Task: estimate the PBEsol result for Au3P2 in P-4m2.
Answer: conventional cell volume 88.67 Å³ and number of atoms in the cell 5

Q: What does PBEsol give for cerium cobalt germanide (CeCoGe) in P4/nmm?
A: The unit cell volume is 110.1 Å³ and the number of atoms in the cell is 6.